DFT results

Calculations on HfTiTa2N4 (P2/m) with optB88-vdW yield a cell volume of 86.38 Å³ and a number of formula units Z of 1.
Calculations on AuRhGeS4 (Imma) with PET-OMat-S (machine-learned potential) yield a cell volume (28 atoms) of 532.8 Å³.
With r2SCAN+U, we obtain for F$_4$Fe (Cmcm) a cell volume of 296.0 Å³ and a number of atoms in the cell of 20.
Calculations on Y2C electride (R-3m) with LDA yield a cell volume (hexagonal axes, Z = 3) of 194.9 Å³.